Calculated properties

When BaPdPtZn (R3m) is calculated with r2SCAN, the nearest neighbours (Pt–Zn) is 2.60 Å, the nearest neighbours (Pd–Zn) is 2.63 Å and the nearest neighbours (Ba–Pd) is 3.17 Å.
When Ni(IO3)2·4H2O (P21/c) is calculated with r2SCAN+rVV10, the electron density of states mass is 2.7 m_e, the effective density of conduction states at 300 K is 1.1e+20 per cm³, the distance to the next conduction band of its spin is 0.00 eV, the distance to the conduction bottom of the other spin is 0.21 eV, the hole density of states mass is 22 m_e and the effective density of valence states at 300 K is 2.5e+21 per cm³.
We ran r2SCAN with HSE06 band edges on interstitial O in Y4Ga2O9 (P21/c) and found that its emission width at 300 K (electron capture at charge +1) is 0.80 eV.
When the F_Se defect in Hf2N2Se (P63/mmc) (in the growth that favours it most) is calculated with r2SCAN with HSE06 band edges, the formation energy with Fermi level at valence band top (charge +1) is -0.41 eV and the formation energy with Fermi level at valence band top (charge 0) is 1.05 eV.
We ran r2SCAN+rVV10 on AgCuIn2Te2Se2 (C2) and found that its mean phonon frequency is 119 cm-1, its Debye temperature of the mean phonon frequency is 228 K, its widest phonon gap is 0 cm-1, its zero point energy is 22.1 meV/atom and its isochoric specific heat at 298 K is 0.237 J/(g K).
When sodium cadmium phosphate (Pnma) (at 600 K) is calculated with r2SCAN, the lattice thermal conductivity within one 100 nm grain (a) is 1.2 W/(m K), the lattice thermal conductivity within one 100 nm grain (b) is 1.7 W/(m K) and the lattice thermal conductivity within one 100 nm grain (c) is 1.4 W/(m K).
We ran r2SCAN+rVV10 on In(HF2)F2 (C2/c) and found that its energy above hull is 68 meV/atom, its cohesive energy is 3.81 eV/atom and its density is 4.59 g/cm³.
When TiCrPd14 (P4/mmm) is calculated with r2SCAN, the mean Bader charge (Ti) is 1.62 e, the mean Bader charge (Cr) is 1.05 e and the mean Bader charge (Pd) is -0.19 e.
When mobile holes (h⁺) in BaSnTeO6 (P-31c) is calculated with r2SCAN + SOC (remark: The holes are so heavy that they may hop rather than move in bands, which the calculation assumes), the Seebeck coefficient at 600 K (doping 1e+18 per cm³) is 843 μV/K, the Seebeck coefficient at 600 K (doping 1e+19 per cm³) is 644 μV/K, the Seebeck coefficient at 600 K (doping 1e+20 per cm³) is 446 μV/K and the Seebeck coefficient at 600 K (doping 1e+21 per cm³) is 248 μV/K.
We ran r2SCAN+rVV10 on SbAs3Te6 (Cm) and found that its share of the equilibrium shape on its main form of face is 27 %.
When Ca4AlTi3Si4O19F (P-1) is calculated with r2SCAN, the electron mass (along b) is 0.79 m_e and the electron mass (at 6° from the normal to the bc plane) is 8.3 m_e.
When AgAu5Ga2 (Immm) is calculated with r2SCAN, the colour CIELAB (L*) is 87, the colour CIELAB (a*) is 1, the colour CIELAB (b*) is 8 and the colour CIELAB (C*) is 8.
We ran r2SCAN on MgCr2S4 (Fd-3m) and found that its free path beyond which half of the heat is carried at 300 K by the Boltzmann equation in r2SCAN is 140.0 nm and its share of the heat-carrying phonons' scattering that is by four-phonon collisions at 300 K by the Boltzmann equation in r2SCAN is 4.5 %.
We ran r2SCAN on the (10-10) Sc7P3 surface (P63mc) (Sc-terminated, with 2 Sc beneath) and found that its work function is 3.04 eV.
When Pnma NiGe(001) on P63/mmc SrCuAs(10-10) is calculated with r2SCAN+rVV10 (remark: this method failed a lab check: work of separation), the work of separation is 1.40 J/m².
When a neutral H vacancy (6-fold site) in Cs3PdH5 (P4/mbm) (36-atom cell) is calculated with r2SCAN, the mean outward shift of the defect site's first shell of neighbours is 0.066 Å and the largest shift of a host atom is 0.111 Å.